rVV10 gives Ga2Sb2Se3Te3 (P2/m) a unit-cell volume of 286.0 Å³ and a number of atoms in the cell of 10. r2SCAN predicts that CuAl2-type In2Cu (I4/mcm) has a unit cell volume of 233.8 Å³ and a number of atoms in the cell of 12. r2SCAN predicts that AuFeSi2 (P4/mmm) has a unit cell volume of 1040 Å³ and a number of atoms in the cell of 76. r2SCAN predicts that Co6Y12Li (Im-3) has a conventional cell volume (38 atoms) of 936.3 Å³. PBEsol predicts that Zn3Ni (I4/mmm) has a conventional cell volume of 99.77 Å³ and a number of atoms in the cell of 8. r2SCAN predicts that Zn2Co3Ge2 (R-3m) has a unit cell volume (hexagonal axes) of 265.2 Å³, a number of atoms in the cell of 21 and a volume per atom of 12.63 Å³. r²SCAN+rVV10 predicts that CoLuC2 (P4/nmm) has a unit cell volume (8 atoms) of 84.58 Å³. BEEF-vdW gives chalcopyrite CdSiP2 a unit cell volume (Z = 4) of 348.6 Å³. PBEsol gives Ta3CN2 (Ima2) a conventional cell volume (24 atoms) of 274.9 Å³. PBEsol predicts that Mg5CaAs4 (P-3m1) has a unit-cell volume (Z = 1) of 219.8 Å³. EAM (force field) gives FeCo (P-3m1) a unit cell volume (12 atoms) of 136.4 Å³. PET-OMAD-S (machine-learned potential) predicts that InSb (Pmmn) has a volume of the conventional unit cell (4 atoms) of 106.6 Å³. PBEsol gives PbZrO3 (R-3) (remark: doubtful: it relaxed to a cell whose proportions differ from the given one's by over 8%) a unit cell volume (hexagonal axes) of 482.2 Å³ and a number of atoms in the cell of 30. PET-OMAD-S (machine-learned potential) predicts that Al16Hf3Sr3 (C2/m) has a unit cell volume of 885.6 Å³ and a number of formula units Z of 2. r2SCAN gives SnIn (I41md) a volume of the conventional unit cell of 220.1 Å³ and a number of atoms in the cell of 8. r2SCAN gives Al20Ti2Ca (Fd-3m) a volume of the unit cell (184 atoms) of 3113 Å³. r2SCAN gives SrPd2Cd9 (I41/amd) a cell volume V of 1036 Å³ and a number of atoms in the cell of 48. r2SCAN predicts that PdCuO2 (Pmmm) has a conventional cell volume of 46.72 Å³ and a number of atoms in the cell of 4. AM05 predicts that Al3Ag (I4/mmm) has a volume of the conventional unit cell (8 atoms) of 131.0 Å³. r2SCAN predicts that GaPdPt2 (P4/mmm) has a unit-cell volume (4 atoms) of 59.32 Å³ and a volume per atom of 14.83 Å³. MACE-MPA-0 (machine-learned potential) predicts that MoV3C4 (P4/mmm) has a cell volume V of 75.31 Å³ and a number of formula units Z of 1. r2SCAN predicts that Fr3RbCu4 (Pmmm) has a cell volume (Z = 1) of 320.0 Å³ and a volume per atom of 40.00 Å³. PBE+D3(BJ) predicts that WSnS3Se (P3m1) has a unit-cell volume (Z = 1) of 120.8 Å³. r2SCAN gives rock-salt VC (Fm-3m) a unit cell volume (8 atoms) of 71.38 Å³. r2SCAN gives MoW4Nb (C2/m) a unit cell volume of 193.7 Å³ and a number of atoms in the cell of 12. r2SCAN gives Os3TiSiB (P-62m) a volume of the conventional unit cell (18 atoms) of 225.5 Å³. PBE predicts that smithsonite (ZnCO3) (R-3c) has a cell volume (hexagonal axes) of 294.1 Å³, a number of formula units Z of 6 and a volume per atom of 9.802 Å³. PET-OMat-S (machine-learned potential) predicts that CuRhWNb (Pmm2) has a cell volume V (4 atoms) of 60.17 Å³. LDA gives GaBiSe2Te (R3m) a unit cell volume (hexagonal axes, 15 atoms) of 375.8 Å³. MACE-MPA-0 (machine-learned potential) predicts that RhMo3 (Immm) has a conventional cell volume of 122.9 Å³, a number of formula units Z of 2 and a volume per atom of 15.37 Å³. r²SCAN+rVV10 predicts that NpPrO2I2 (P4mm) has a volume of the conventional unit cell of 151.9 Å³ and a number of atoms in the cell of 6. r2SCAN predicts that rock-salt BaO has a cell volume V (Z = 4) of 173.4 Å³ and a volume per atom of 21.67 Å³.